First-principles data

Zn4Te3S [P-43m]
functional: PBE+U+D3(BJ)
unit cell volume: 207.7 Å³
number of formula units Z: 1